1. rhombohedral AgSnSe2 (R-3m, No. 166): r2SCAN+rVV10 ρ 7.04 g/cc, formation energy ΔE_cp relative to the most competing phases -14 meV/atom, cohesive energy (E_coh) 3.37 eV atom⁻¹, electronic DOS g(E_F) 0.23 per eV per atom [experiment: AgSnSe2 (cubic, Fm-3m): density 6.98 g/cm³ (X-ray density)]
2. melt-quenched amorphous In2O3-ZnO-SnO2 (molar ratio 27.4:49.7:22.9): r2SCAN+rVV10 (remark: a learned potential made the glass) mean Born effective charge of indium 3.25 e, mean Born effective charge of oxygen -2.11 e, mean Born effective charge of tin 3.90 e, mean Born effective charge of zinc 2.16 e